Calculated properties

| Crystal | Space group | Case | Functional | Remark | Formation energy [eV] |
|---|---|---|---|---|---|
| HfCuAl2 | P4/mmm | neutral Cu-on-Hf antisite, 32-atom cell, from the pure elements | r2SCAN+SOC | doubtful: it includes the strain energy of another functional's geometry | 2.1 |
| Bi2GeS4 | R-3m | v(Bi)^×, Bi-rich growth conditions | r2SCAN+rVV10 | - | 2.5 |